At the r²SCAN level, zirconium nitride (Zr4N3) in #12 shows a vibrational Helmholtz energy A_vib at 50 K of 59 meV atom⁻¹, a vibrational Helmholtz energy A_vib at 100 K of 57 meV atom⁻¹, a vibrational Helmholtz energy A_vib at 200 K of 48 meV atom⁻¹, a vibrational Helmholtz energy A_vib at 298 K of 31 meV atom⁻¹, a vibrational Helmholtz energy A_vib at 600 K of -59 meV atom⁻¹ and a vibrational Helmholtz energy A_vib at 1000 K of -236 meV atom⁻¹.
According to r²SCAN, C2 La1 Na1 O6 in #26 (at 300 K) has a cubic anharmonic force as a percentage of the harmonic force at classical thermal displacements of 13.
At the r²SCAN level, B1 P1 Si2 in #122 shows an EFG tensor eigenvalue Vzz for P of -0.49 ×10²¹ V/m² and an EFG asymmetry (P) of 0.00.
According to r2SCAN+rVV10, rubidium potassium telluride (RbKTe5) in #8 has an EFG tensor eigenvalue Vzz for Rb of -2.07 ×10²¹ V/m², an EFG asymmetry (Rb) of 0.42, an absolute value of eQV_zz/h at the rubidium nucleus of 6.68 MHz, a highest nuclear quadrupole resonance frequency of rubidium of 3.44 MHz, an EFG tensor eigenvalue Vzz for K of -0.78 ×10²¹ V/m² and an EFG asymmetry (K) of 0.46.
At the r2SCAN+rVV10 level, platinum tin oxide (Pt2SnO6) in #12 shows an electron effective mass at 30° from c* of 0.84 m0, an electron effective mass me* along the b direction of 1.2 m0 and an electron effective mass at 6° from [10−1] of 1.7 m0.
At the r²SCAN level, Hf2V2Rh intermetallic in #139 shows an EFG tensor eigenvalue Vzz for Hf of 4.15 ×10²¹ V/m², an EFG asymmetry (Hf) of 0.84, an absolute value of eQV_zz/h at the hafnium nucleus of 338 MHz, a highest nuclear quadrupole resonance frequency of hafnium of 66.9 MHz, an EFG tensor eigenvalue Vzz for V of 3.24 ×10²¹ V/m² and an EFG asymmetry (V) of 0.03.
According to r²SCAN, Zr2Pt3Si4 in Cmce has a 4d-projected local density of states at the Fermi level per eV per zirconium atom of 0.60, a 5d-projected local density of states at the Fermi level per eV per platinum atom of 0.30 and a 3p-projected local density of states at the Fermi level per eV per silicon atom of 0.15.
According to LDA, Sc2FeCo3 intermetallic in #166 (+1.6% biaxial strain in the (0001) plane, other dimensions held) has an average DOS within approximately ±0.2 eV of the Fermi level of 1.036 states/eV per atom, a DOS spin polarization near EF of -13.03 % and a max. atomic spin moment ms of 1.606 Bohr magnetons.